DFT results

Ge6Ru7Ti4 in Im-3m was studied in r2SCAN, where its reflectance (λ = 450 nm) equals 57 %, its reflectance (λ = 550 nm) equals 57 %, its reflectance (λ = 633 nm) equals 58 % and its reflectance (λ = 650 nm) equals 59 %.